triclinic Cu2Fe3Sn(PO4)6 (P1, #1) was studied in r2SCAN+U, where its net magnetic moment equals 0.12 μB per atom.
Within r2SCAN, orthorhombic Mo2CoPt (Pmm2, #25) is found to have a net magnetic moment of 0.00 μB per atom.
monoclinic NiV2Te4 (C2/m, #12) was studied in r2SCAN, where its net magnetic moment equals 0.00 μB per atom.
Within r2SCAN, cubic Y3InO6 (Ia-3, #206) is found to have a net magnetic moment of 0.00 μB per atom.
Within r2SCAN+rVV10, tetragonal RuRh3In4 (P4/mmm, #123) is found to have a net magnetic moment of 0.00 μB per atom.
C24H22CoN8O4S2 (P-1) was studied in r2SCAN+rVV10, where its net magnetic moment equals 0.05 μB per atom.
In experiments on MnAu2 (I4/mmm), the saturation moment per atom is 1.16 μB (tetragonal, in a saturating field, field-induced ferromagnetic state, extrapolated to infinite field and 0 K, magnetization). Within WC, tetragonal MnAu2 (I4/mmm, #139) is found to have a net magnetic moment of 1.34 μB per atom.
Within r2SCAN+rVV10, Ca3Ga2Si3O12 garnet is found to have a net magnetic moment of 0.00 μB per atom.
Within r2SCAN, NaAg2US4 (I-4m2) is found to have a net magnetic moment of 0.00 μB per atom.
Within r2SCAN+U, rhombohedral BaCo3V2O8(OH)2 (R-3m, #166) is found to have a net magnetic moment of 0.00 μB per atom.
Cu3Al4Si4 (Ibam) was studied in r2SCAN, where its net magnetic moment equals 0.00 μB per atom.
monoclinic Rb2SrPaS4 (P2/m, #10) was studied in r2SCAN+rVV10, where its net magnetic moment equals 0.12 μB per atom.
Within r2SCAN, orthorhombic Ga2AlP3 (Cmc21, #36) is found to have a net magnetic moment of 0.00 μB per atom.
cubic FeRh3Al4 (Im-3m, #229) was studied in r2SCAN (remark: the magnetic order is undecided), where its net magnetic moment equals 0.00 μB per atom.
rhombohedral BaCo2V2O8 (R-3, #148) was studied in r2SCAN+U, where its net magnetic moment equals 0.00 μB per atom.
Within r2SCAN+rVV10, C6H12CuN2O8 (Fdd2) is found to have a net magnetic moment of 0.03 μB per atom.
Within r2SCAN, orthorhombic SrCaLu2O5 (Pbam, #55) is found to have a net magnetic moment of 0.00 μB per atom.
tetragonal Ga2SbS4 (I4/m, #87) was studied in r2SCAN+rVV10, where its net magnetic moment equals 0.00 μB per atom.
Within r2SCAN, orthorhombic Mn2Pt5In (Pbam, #55) is found to have a net magnetic moment of 1.16 μB per atom.
Within r2SCAN, rhombohedral Mn4FeCo10Si5 (R-3m, #166) is found to have a net magnetic moment of 1.30 μB per atom.
Cs2LiMnI6 (P-3m1) was studied in WC, where its net magnetic moment equals 0.40 μB per atom.
Within r2SCAN+U, Y2MgMnO6 (P21/c) is found to have a net magnetic moment of 0.30 μB per atom.
trigonal In8SeS5Cl6 (P31m, #157) was studied in r2SCAN+rVV10, where its net magnetic moment equals 0.00 μB per atom.
Within r2SCAN+rVV10, monoclinic Cs3AcPu2Te6 (C2/m, #12) is found to have a net magnetic moment of 0.00 μB per atom.